ordoñezite (ZnSb2O6) was studied in BEEF-vdW, where its formation energy equals -1.36 eV/atom.
AlN (11-20) (P63mc) deposited on AlP (110) (F-43m) was studied in r2SCAN+rVV10, where its interfacial work of separation equals 1.43 J/m2, its shortest nearest-neighbor distance across the interface equals 1.85 Å and its interfacial dipole equals -1.02 eV.
Within DFT (PBEsol), tetragonal NbIrCo2 (space group #123) (-0.8% isotropic strain within the (110) plane) is found to have a DOS within ~0.2 eV of EF of 0.811 states/eV per atom, a mean Fermi velocity ⟨vF⟩ of 3.248 10⁵ m/s, a free-carrier plasma energy averaged over all directions of 4.790 eV, a direction-averaged ρλ of 9.328 10⁻¹⁶ Ω m², an E_strain of 3.025 meV/atom and an avg. in-plane stress (+ = tension) of -4.752 GPa.
The neutral oxygen vacancy (VO) in monoclinic TaSbO5 (space group #9) (at the O-rich extreme) was studied in DFT (r2SCAN), where its energy of formation equals 2.87 eV.
Within r2SCAN+U, monoclinic TlCuScF6 (space group #5) is found to have a Vzz at the Tl nucleus of -5.10 ×10²¹ V/m², an EFG asymmetry parameter η at the Tl site of 0.63, a Vzz at the Cu nucleus of -25.0 ×10²¹ V/m², an EFG asymmetry parameter η at the Cu site of 0.05, a magnitude of the Cu quadrupole coupling constant of 133 MHz and a highest Cu NQR frequency of 66.5 MHz.
Within rVV10, triclinic C5H7N11O6 (space group #2) (remark: doubtful) is found to have a directional harmonic mean hole mass ⟨1/mh*⟩⁻¹ of 5.154 m₀.
Within r2SCAN+rVV10, C24H24FeN6O2S2 (space group P-1) is found to have a calculated minimum direct band gap of 0.77 eV.
Within r2SCAN+rVV10, rhombohedral Ca2NiCu (space group #160) is found to have an interband part of Im ε(ω) at a photon energy of 0.5 eV of 53, an interband part of Im ε(ω) at a photon energy of 0.75 eV of 30, an interband part of Im ε(ω) at a photon energy of 1 eV of 21, an interband part of Im ε(ω) at a photon energy of 1.25 eV of 14, an interband part of Im ε(ω) at a photon energy of 1.5 eV of 11 and an interband part of Im ε(ω) at a photon energy of 2 eV of 9.0.
Within DFT (r2SCAN), tetragonal Ti2MoCo (space group #123) is found to have a reflectance at a wavelength of 450 nm of 58 %, a reflectance at a wavelength of 550 nm of 59 %, a reflectance at a wavelength of 633 nm of 58 % and a reflectance at a wavelength of 650 nm of 59 %.
The potassium self-interstitial (K(i)) in antifluorite K2Te was studied in r2SCAN+rVV10 with HSE06 band edges, where its (+/0) charge transition level above the VBM equals 2.85 eV and its (+/0) charge transition level below the CBM equals 0.14 eV.
Within HSE06 + SOC, conduction-band electrons in cubic Mg6TiO8 (space group #225) is found to have a thermoelectric power at 900 K and a carrier density of 1e+18 cm⁻³ of -871 μV K⁻¹, a thermoelectric power at 900 K and a carrier density of 1e+19 cm⁻³ of -673 μV K⁻¹, a thermoelectric power at 900 K and a carrier density of 1e+20 cm⁻³ of -474 μV K⁻¹ and a thermoelectric power at 900 K and a carrier density of 1e+21 cm⁻³ of -275 μV K⁻¹.
Within DFT (r2SCAN), rhombohedral Sr2Mg2Ni15 (space group #166) is found to have a Vzz at the Sr nucleus of 6.64 ×10²¹ V/m², an EFG asymmetry parameter η at the Sr site of 0.00, a magnitude of the Sr quadrupole coupling constant of 49.0 MHz, a highest Sr NQR frequency of 8.16 MHz, a Vzz at the Mg nucleus of 2.27 ×10²¹ V/m² and an EFG asymmetry parameter η at the Mg site of 0.00.
Within DFT-LDA, tetragonal ordered Mg0.5Zn0.5S (space group #115) (+1.5% isotropic strain within the (001) plane) is found to have a volume of 20.3 Å^3/atom.
trigonal ZnCoB4C16N16 (space group #164) was studied in r2SCAN+rVV10, where its volume equals 14.8 Å^3/atom.
CaGa2MoO6 (space group C2/c) was studied in hybrid DFT (HSE06), where its largest unsigned sphere-projected magnetic moment among molybdenum sites equals 1.08 μ_B.
Within DFT (r2SCAN), orthorhombic Y3O4Cl (space group #63) (at T = 300 K) is found to have a median mean free path of heat-carrying phonons of 6.6 nm, a v_median of heat-carrying phonons of 2.7 km s⁻¹ and a median relaxation time of heat-carrying phonons of 2.7 ps.